HSE06 gives NaNpMoO6 in P-31c a calculated minimum direct energy gap of 1.94 eV.

r2SCAN predicts that Ge3Ir4MnSr2 in P-4m2 has a Fermi-level DOS projected onto Sr 4d orbitals (per eV per Sr atom) of 0.27, a Fermi-level DOS projected onto Mn 3d orbitals (per eV per Mn atom) of 0.20, a Fermi-level DOS projected onto Ir 5d orbitals (per eV per Ir atom) of 0.33, a Fermi-level DOS projected onto Ge 4s orbitals (per eV per Ge atom) of 0.056 and a Fermi-level DOS projected onto Ge 4p orbitals (per eV per Ge atom) of 0.26.